Computed values

Ba2AuBi in Fm-3m / r2SCAN+SOC / volume of the unit cell (16 atoms): 579.6 Å³
RbKAuP in P21/m / r2SCAN / unit-cell volume: 237.4 Å³ / number of formula units Z: 2
Ba2ZrSnO6 in Fm-3m / LDA / unit cell volume (Z = 4): 559.4 Å³ / volume per atom: 13.99 Å³
Ir2NiCu in I4/mmm / PBEsol / cell volume (8 atoms): 100.4 Å³
ScAs in P63/mmc / PET-OMat-S (machine-learned potential) / unit cell volume: 85.35 Å³ / number of formula units Z: 2
TiCd2 in P6/mmm / MS2 / cell volume V: 57.45 Å³ / number of atoms in the cell: 3
SrI2 in P-62m / r2SCAN / unit cell volume: 347.4 Å³ / number of formula units Z: 3
half-Heusler LiZnP / r2SCAN / cell volume: 185.8 Å³ / number of atoms in the cell: 12